Ag<sub>3</sub>In<sub>2</sub>ScSe<sub>6</sub> (space group #12) by HSE06 => volume of the conventional unit cell (24 atoms) 663.7 Å³, volume per atom 27.65 Å³
Mn<sub>5</sub>Ti<sub>3</sub>V<sub>4</sub>Zr<sub>4</sub> (space group #107) by PBEsol => unit-cell volume (Z = 2) 468.5 Å³, volume per atom 14.64 Å³
Fe<sub>7</sub>Mn (space group #229) by HSE06 (remark: doubtful) => cell volume V 206.0 Å³, number of atoms in the cell 16
CeTa2VO8 (space group C2/m) by r2SCAN+U => unit-cell volume 307.0 Å³, number of formula units Z 2
BaCuPt (space group #187) by PET-MAD-S 1.6 (machine-learned potential) => cell volume 72.89 Å³, number of atoms in the cell 3
FeNi<sub>2</sub> (space group #139) by EAM (force field) => conventional cell volume (Z = 2) 62.88 Å³
FeNiPt (space group #156) by SevenNet-l3i5 (machine-learned potential) => unit cell volume 37.94 Å³, number of formula units Z 1, volume per atom 12.65 Å³
PdScO2 (space group P63/mmc) by r2SCAN => unit cell volume (Z = 2) 104.5 Å³
LiZnP (space group F-43m) by LAK => cell volume 191.6 Å³, number of formula units Z 4, volume per atom 15.97 Å³
I<sub>6</sub>In<sub>2</sub>LaNa (space group #146) by r2SCAN => volume of the conventional unit cell (hexagonal axes) 1362 Å³, number of atoms in the cell 30, volume per atom 45.39 Å³
Ge<sub>6</sub>Ti<sub>9</sub>Zr (space group #38) by PBE => unit cell volume 535.4 Å³, number of formula units Z 2
TiW<sub>3</sub> (space group #71) by r2SCAN+SOC => unit cell volume 126.7 Å³, number of atoms in the cell 8, volume per atom 15.84 Å³
CoFeSn<sub>4</sub> (space group #97) by PET-OMat-S (machine-learned potential) => cell volume (12 atoms) 227.6 Å³
H<sub>3</sub>MnO<sub>3</sub> (space group #1) by r2SCAN+rVV10 => unit cell volume (14 atoms) 113.4 Å³
Na2CdSiSe4 (space group I-42m) by HSE06 => unit cell volume (Z = 2) 450.2 Å³
CuGaGeS<sub>4</sub> (space group #82) by HSEsol => unit-cell volume 274.5 Å³, number of formula units Z 2, volume per atom 19.61 Å³